Simulation summary

PET-OMat-S (machine-learned potential) gives GaAgSe₂ [Fdd2] a unit-cell volume (Z = 8) of 825.4 Å³.

r²SCAN gives In₂MgSe₃S [P1] a unit cell volume (Z = 1) of 196.3 Å³.

DFT-LDA predicts that ZnPbTe₂ [P3m1] has a unit-cell volume of 241.1 Å³, a number of formula units Z of 2 and a volume per atom of 30.14 Å³.

r²SCAN predicts that Sc₄Se₃O₄ [Amm2] has a cell volume of 337.2 Å³ and a number of formula units Z of 2.

r²SCAN predicts that Rh₃Lu₃Li₂NaSb₃ [Imm2] has a conventional cell volume (24 atoms) of 430.1 Å³ and a volume per atom of 17.92 Å³.

HISS gives NbSrNO₂ [I4cm] a conventional cell volume of 264.3 Å³, a number of formula units Z of 4 and a volume per atom of 13.21 Å³.

r²SCAN predicts that Sn₂TiZr₂Hf₃ [Fmmm] has a unit cell volume of 679.3 Å³ and a number of formula units Z of 4.

GGA-PBE gives wolframite-type TaScO₄ [P2/c] a unit cell volume of 143.0 Å³ and a number of atoms in the cell of 12.